PbSe2Tl (P4/mmm) by DFT-r2SCAN → magnetic moment per atom 0.00 μB per atom
CdI7MnW (C2/m) by r2SCAN+U+rVV10 → magnetic moment per atom 0.00 μB per atom
CsFeO4Si (F-43m) by DFT-PBE → magnetic moment per atom 0.00 μB per atom
Ba2CuGaS4 (Fddd) by DFT-PBE → magnetic moment per atom 0.00 μB per atom
Sm5Mg4N7S4 (P4/mmm) by r2SCAN+rVV10 (remark: 4f moments left out) → magnetic moment per atom 0.00 μB per atom
Sr3CaBi2 (Immm) by DFT-r2SCAN → magnetic moment per atom 0.00 μB per atom
CoPd2AuSn4 (P2/m) by DFT-r2SCAN → magnetic moment per atom 0.00 μB per atom
ZrNCl (R-3m) by vdW-DF-cx → magnetic moment per atom 0.00 μB per atom
F5I (I4mm) by vdW-DF-cx → magnetic moment per atom 0.00 μB per atom
Lu2Pd2Sn (P4/mbm) by DFT-r2SCAN → magnetic moment per atom 0.00 μB per atom
Al4B12Ca3 (I4/mmm) by DFT-r2SCAN → magnetic moment per atom 0.00 μB per atom
NaMgPO4 (I-4) by r2SCAN+rVV10 → magnetic moment per atom 0.00 μB per atom